Calculated properties

Crystal	Space group	Functional	Remark	Magnetic moment per formula unit [μB]
Ti3MoRu3Co	P4mm	BLYP	doubtful: the run may have ended in a false, metastable or unconverged electronic or spin state	0.00